Simulation summary

Formula, Space group, Method, Result
triclinic CuRu2O6, "P-1, #2", r²SCAN+U, cell volume V (Z = 4) 471.2 Å³
hexagonal NaSnSb, "P6_3mc, #186", LDA, cell volume V (Z = 2) 179.6 Å³; volume per atom 29.93 Å³
monoclinic YAuF6, "C2/c, #15", r²SCAN, cell volume V (Z = 4) 465.9 Å³
trigonal Cd2MgSeTe2, "P3m1, #156", PET-OMat-S+D3(BJ) (machine-learned potential), cell volume V 191.6 Å³; number of formula units Z 1
trigonal Ga3Te2, "P-3m1, #164", r²SCAN+rVV10, cell volume V 2256 Å³; number of formula units Z 16
tetragonal ordered Mg0.2Zn0.8Zr, "P4/mmm, #123", r²SCAN, cell volume V 190.2 Å³; number of atoms in the cell 10
orthorhombic Zr2TiPd2Si3, "Cmc2_1, #36", MACE-MPA-0 (machine-learned potential), cell volume V (32 atoms) 521.2 Å³
cubic LuAlF6, "Fm-3m, #225", r²SCAN, cell volume V (32 atoms) 486.1 Å³
orthorhombic In4PNSb2, "Amm2, #38", r²SCAN+SOC, cell volume V 432.4 Å³; number of atoms in the cell 16
cubic ordered Ga0.75In0.25N, "Pm-3m, #221", PET-MAD-S 1.6 (machine-learned potential), cell volume V 82.19 Å³; number of atoms in the cell 8
orthorhombic Sc3Pt4Si4, "Immm, #71", r²SCAN, cell volume V (22 atoms) 355.3 Å³
rhombohedral Ta4C3S2, "R3m, #160", r²SCAN, cell volume V (hexagonal axes) 376.1 Å³; number of atoms in the cell 27